Simulation summary

1. beta-strontium carbodiimide: G0W0 from r2SCAN minimum direct G0W0 band gap (r2SCAN starting point) 6.48 eV, r2SCAN-based G0W0 direct–fundamental gap difference 0.97 eV